| crystal | space group | method | vibrational free energy (50 K) [meV/atom] | vibrational free energy (100 K) [meV/atom] | vibrational free energy (200 K) [meV/atom] | vibrational free energy (298 K) [meV/atom] | vibrational free energy (600 K) [meV/atom] | vibrational free energy (1000 K) [meV/atom] |
|---|---|---|---|---|---|---|---|---|
| K₂PbO₃ | Cmc2₁ | r²SCAN | 43 | 39 | 22 | -5 | -126 | -346 |
| W₃MoTe₆Se₂ | P6̄m2 | r2SCAN+rVV10 | 29 | 25 | 4 | -27 | -166 | -409 |
| Ba₂Mg₂P₃ | C2/m | r2SCAN+rVV10 | 35 | 31 | 13 | -15 | -143 | -373 |
| CsTbCdTe₃ | Cmcm | r2SCAN+rVV10 | 14 | 5 | -28 | -74 | -258 | -563 |